Computed values

Mg-In-Sn compound Mg6InSn in No. 187 | DFT (r2SCAN) | shear modulus: 17.0 GPa | Young's modulus: 45.5 GPa | Poisson ratio: 0.34 | density: 3.55 g/cm³ | hydrostatic bulk modulus: 46.1 GPa | universal anisotropy index: 0.25
Y-Mg-Zr compound Y4Mg5Zr in No. 123 | DFT (r2SCAN) | shear modulus: 27.1 GPa | Young's modulus: 68.5 GPa | Poisson ratio: 0.26 | density: 3.55 g/cm³ | hydrostatic bulk modulus: 47.7 GPa | universal anisotropy index: 3.2
cesium cadmium cobalt oxide Cs2CdCoO4 in No. 82 | r2SCAN+U | shear modulus: 15 GPa | Young's modulus: 41 GPa
lanthanum zinc arsenide LaZn3As3 in No. 148 | DFT (r2SCAN) | shear modulus: 35.9 GPa | Young's modulus: 90.6 GPa | Poisson ratio: 0.26 | density: 5.85 g/cm³ | hydrostatic bulk modulus: 63.0 GPa | universal anisotropy index: 0.43
CaRu2Ge2 in I4/mmm | DFT (r2SCAN) | shear modulus: 56 GPa | Young's modulus: 144 GPa
Ca-Ag-Au-In compound Ca4Ag2AuIn in No. 166 | DFT (r2SCAN) | shear modulus: 22.2 GPa | Young's modulus: 57.1 GPa | Poisson ratio: 0.29 | density: 5.63 g/cm³ | hydrostatic bulk modulus: 44.4 GPa | universal anisotropy index: 0.27
NdBi in Fm-3m | r2SCAN+rVV10 | shear modulus: 34.2 GPa | Young's modulus: 85.5 GPa | Poisson ratio: 0.25 | density: 8.66 g/cm³ | hydrostatic bulk modulus: 57.2 GPa | universal anisotropy index: 1.6
vanadium iron germanide V6FeGe in No. 200 | DFT (r2SCAN) | shear modulus: 94.8 GPa | Young's modulus: 243 GPa | Poisson ratio: 0.28 | density: 6.98 g/cm³ | hydrostatic bulk modulus: 186 GPa | universal anisotropy index: 0.13
Ti-Nb-Zn compound Ti4NbZn in No. 12 | DFT (r2SCAN) | shear modulus: 48.9 GPa | Young's modulus: 129 GPa | Poisson ratio: 0.32 | density: 5.82 g/cm³ | hydrostatic bulk modulus: 120 GPa | universal anisotropy index: 1.9
Tm-Cr-Al compound TmCr4Al8 in No. 139 | DFT (r2SCAN) | shear modulus: 87 GPa | Young's modulus: 201 GPa
Sr7H12Cl2 in P-6 | DFT (r2SCAN) | shear modulus: 29.0 GPa | Young's modulus: 70.3 GPa | Poisson ratio: 0.21 | density: 3.42 g/cm³ | hydrostatic bulk modulus: 40.6 GPa | universal anisotropy index: 0.01
La-Cu-Sn compound LaCuSn in No. 194 | DFT (r2SCAN) | shear modulus: 43.3 GPa | Young's modulus: 108 GPa | Poisson ratio: 0.25 | density: 7.06 g/cm³ | hydrostatic bulk modulus: 68.4 GPa | universal anisotropy index: 0.27